DFT results

| Compound | Method | Macroscopic Grüneisen parameter at 300 K | Isobaric heat capacity C$_p$ at T = 300 K [J/(mol K)] | Entropy at 298.15 K [J/(mol K)] | measured |
|---|---|---|---|---|---|
| beta-mercury sulfide (HgS) | DFT-PBEsol | 0.292 | 47.02 | 87.98 | heat capacity = 48.8 J/(mol K) (sphalerite, 300 K), standard entropy = 19.9 cal/(mol K) (metacinnabar) |
| zincblende cadmium sulfide (CdS) | DFT-PBEsol | 0.416 | 46.32 | 72.66 | CdS (P63mc): heat capacity = 47.6 J/(mol K) (300 K); CdS (wurtzite, P63mc): Grüneisen parameter = -0.8 (low-temperature limit, from thermal expansion), standard entropy = 71 J/(mol K) (298 K) |